Crystal, Symmetry, Functional, Result
Se, Pbam, PBE+D3(BJ), cell volume V (4 atoms) 88.21 Å³
YF3, Cmcm, r2SCAN meta-GGA, cell volume V (16 atoms) 185.1 Å³